Calculated properties

Formula; Symmetry; Theory; C_abs/V of a small sphere in water (400–700 nm) [μm²/μm³]; C_abs/V of a small sphere in water (700–1350 nm) [μm²/μm³]
BaPd2In; R-3m; r2SCAN meta-GGA; 29; 7.6
tetragonal LaMg4; I4/m; r2SCAN meta-GGA; 20; 3.7
cubic Ag2Pt2O7; Fd-3m; r2SCAN meta-GGA; 18; 12
monoclinic Mg2Au8Sb; C2/m; r2SCAN meta-GGA; 16; 2.9